Simulation summary

Within r2SCAN with spin–orbit coupling, zinc phosphorus triselenide in R-3 is found to have a σ<sub>a</sub>/τ (undoped, 900 K) of 0.00036 ×10¹⁸ per Ω m s and a σ<sub>cc</sub>/τ at zero doping and T = 900 K of 5.6e-05 ×10¹⁸ per Ω m s.

Within HSE06 with spin–orbit coupling, AlTi4N3 in P63/mmc is found to have a σ<sub>a</sub>/τ (undoped, 300 K) of 74 ×10¹⁸ per Ω m s, a σ<sub>a</sub>/τ (undoped, 600 K) of 83 ×10¹⁸ per Ω m s and a σ<sub>a</sub>/τ (undoped, 900 K) of 96 ×10¹⁸ per Ω m s.

Within r2SCAN with spin–orbit coupling, ZnHgTe<sub>2</sub> in I-42d (remark: The undoped crystal's own electrons and holes change the coefficient by 10 μV/K or more up to 10¹⁸ per cm³ at 600 K and up to 10¹⁹ at 900 K, and the second set's often at heavier doping and lower temperature too. Those values, of which some even have their sign reversed, hang on the gap, and on giving electrons and holes the same relaxation time. r2SCAN usually makes a gap too narrow. HSE06 gives these bands a gap of 0.79 eV) is found to have an undoped conductivity σ divided by scattering time τ at room temperature of 0.00080 ×10¹⁸ per Ω m s, an undoped conductivity σ divided by scattering time τ at 600 K of 0.075 ×10¹⁸ per Ω m s and an undoped conductivity σ divided by scattering time τ at 900 K of 0.40 ×10¹⁸ per Ω m s.

Within HSE06 with spin–orbit coupling, Ge<sub>4</sub>TeSe<sub>3</sub> in R3m is found to have an undoped conductivity σ divided by scattering time τ at room temperature of 0.028 ×10¹⁸ per Ω m s, an undoped conductivity σ divided by scattering time τ at 600 K of 0.57 ×10¹⁸ per Ω m s and an undoped conductivity σ divided by scattering time τ at 900 K of 2.1 ×10¹⁸ per Ω m s.

AlCdSbS in R3m was studied in HSE06 with spin–orbit coupling, where its σ<sub>a</sub>/τ (undoped, 600 K) equals 0.00086 ×10¹⁸ per Ω m s, its σ<sub>a</sub>/τ (undoped, 900 K) equals 0.023 ×10¹⁸ per Ω m s, its σ<sub>cc</sub>/τ at zero doping and T = 600 K equals 0.00067 ×10¹⁸ per Ω m s and its σ<sub>cc</sub>/τ at zero doping and T = 900 K equals 0.019 ×10¹⁸ per Ω m s.

Within HSE06 with spin–orbit coupling, PtRb<sub>2</sub>C<sub>2</sub> in P-3m1 is found to have an undoped conductivity σ divided by scattering time τ at 900 K of 0.0035 ×10¹⁸ per Ω m s.

SrLiN in P4<sub>2</sub>/mmc was studied in HSE06 with spin–orbit coupling, where its σ<sub>a</sub>/τ (undoped, 600 K) equals 6.6e-05 ×10¹⁸ per Ω m s, its σ<sub>a</sub>/τ (undoped, 900 K) equals 0.0051 ×10¹⁸ per Ω m s, its σ<sub>cc</sub>/τ at zero doping and T = 600 K equals 0.00011 ×10¹⁸ per Ω m s and its σ<sub>cc</sub>/τ at zero doping and T = 900 K equals 0.0082 ×10¹⁸ per Ω m s.

HfSc<sub>2</sub>MgN<sub>4</sub> in P2/m was studied in r2SCAN with spin–orbit coupling (remark: The undoped crystal's own electrons and holes change the coefficient by 10 μV/K or more up to 10¹⁸ per cm³ at 300 K, up to 10²⁰ at 600 K and up to 10²⁰ at 900 K, and the second set's often at heavier doping and lower temperature too. Those values, of which some even have their sign reversed, hang on the gap, and on giving electrons and holes the same relaxation time. r2SCAN usually makes a gap too narrow. HSE06 gives these bands a gap of 0.72 eV), where its σ/τ (undoped, best-conducting axis, 300 K) equals 0.12 ×10¹⁸ per Ω m s, its σ/τ (undoped, best-conducting axis, 600 K) equals 1.5 ×10¹⁸ per Ω m s, its σ/τ (undoped, best-conducting axis, 900 K) equals 4.7 ×10¹⁸ per Ω m s, its undoped conductivity-to-relaxation-time ratio in the second most conductive principal direction at room temperature equals 0.11 ×10¹⁸ per Ω m s, its undoped conductivity-to-relaxation-time ratio in the second most conductive principal direction at 600 K equals 1.5 ×10¹⁸ per Ω m s and its undoped conductivity-to-relaxation-time ratio in the second most conductive principal direction at 900 K equals 4.6 ×10¹⁸ per Ω m s.

Within r2SCAN with spin–orbit coupling, BiBa<sub>4</sub>AsO in I4mm (remark: The undoped crystal's own electrons and holes change the coefficient by 10 μV/K or more up to 10¹⁸ per cm³ at 600 K and up to 10¹⁹ at 900 K, and the second set's often at heavier doping and lower temperature too. Those values hang on the gap, and on giving electrons and holes the same relaxation time. r2SCAN usually makes a gap too narrow. HSE06 gives these bands a gap of 0.70 eV) is found to have an undoped conductivity σ divided by scattering time τ at room temperature of 3.1e-05 ×10¹⁸ per Ω m s, an undoped conductivity σ divided by scattering time τ at 600 K of 0.015 ×10¹⁸ per Ω m s and an undoped conductivity σ divided by scattering time τ at 900 K of 0.15 ×10¹⁸ per Ω m s.

Au<sub>3</sub>AsS<sub>3</sub> in R3c was studied in r2SCAN with spin–orbit coupling, where its σ<sub>a</sub>/τ (undoped, 900 K) equals 0.00023 ×10¹⁸ per Ω m s and its σ<sub>cc</sub>/τ at zero doping and T = 900 K equals 0.00024 ×10¹⁸ per Ω m s.

Within r2SCAN with spin–orbit coupling, Sn<sub>2</sub>HgMgP<sub>4</sub> in I-4 (remark: The undoped crystal's own electrons and holes change the coefficient by 10 μV/K or more up to 10¹⁸ per cm³ at 900 K, and the second set's often at heavier doping and lower temperature too. Those values hang on the gap, and on giving electrons and holes the same relaxation time. r2SCAN usually makes a gap too narrow. HSE06 gives these bands a gap of 1.33 eV) is found to have an undoped conductivity σ divided by scattering time τ at 600 K of 0.00032 ×10¹⁸ per Ω m s and an undoped conductivity σ divided by scattering time τ at 900 K of 0.015 ×10¹⁸ per Ω m s.

Sc4GeTe4 in C2/m was studied in r2SCAN with spin–orbit coupling (remark: The undoped crystal's own electrons and holes change the coefficient by 10 μV/K or more up to 10²⁰ per cm³ at 300 K, up to 10²⁰ at 600 K and up to 10²⁰ at 900 K, and the second set's often at heavier doping and lower temperature too. Those values, of which some even have their sign reversed, hang on the overlap, and on giving electrons and holes the same relaxation time. r2SCAN can close a real gap. HSE06 gives these bands no gap), where its σ/τ (undoped, best-conducting axis, 300 K) equals 43 ×10¹⁸ per Ω m s, its σ/τ (undoped, best-conducting axis, 600 K) equals 45 ×10¹⁸ per Ω m s, its σ/τ (undoped, best-conducting axis, 900 K) equals 49 ×10¹⁸ per Ω m s, its undoped conductivity-to-relaxation-time ratio in the second most conductive principal direction at room temperature equals 42 ×10¹⁸ per Ω m s, its undoped conductivity-to-relaxation-time ratio in the second most conductive principal direction at 600 K equals 44 ×10¹⁸ per Ω m s and its undoped conductivity-to-relaxation-time ratio in the second most conductive principal direction at 900 K equals 46 ×10¹⁸ per Ω m s.